| crystal | symmetry | theory | wavelength of the reflectance dip [nm] | reflectance at the dip minimum [%] |
|---|---|---|---|---|
| Y6Ge2As3Te | C2/m | r²SCAN+rVV10 | 550 | 31 |
| CaLaNi6Pd2B2 | P6/mmm | DFT-r2SCAN | 660 | 52 |